SevenNet-l3i5 (machine-learned potential) gives MgFePt2 (P4/mmm) (remark: doubtful: it relaxed to a cell whose proportions differ from the given one's by over 8%) a shear modulus (Hill average) of 58.12 GPa, a Young's modulus (Hill average) of 159.5 GPa, an elastic constant C11 of 317.8 GPa, an elastic constant C12 of 143.5 GPa, an elastic constant C13 of 161.7 GPa and an elastic constant C33 of 305.7 GPa.

DFT (r2SCAN) predicts that ordered Ga₀.₂₅Al₀.₇₅N (No. 215) (absolute temperature 300 K) has a median free path (heat carriers) of 240 nm, a median speed (heat carriers) of 5.5 km/s and a median lifetime (heat carriers) of 47 ps.

r2SCAN+rVV10 gives C₆H₉NO₅S (No. 4) a bulk modulus of 22 GPa.

hybrid DFT (HSE06) predicts that Sc5Ir (C2/m) has a calculated band gap of 0.00 eV.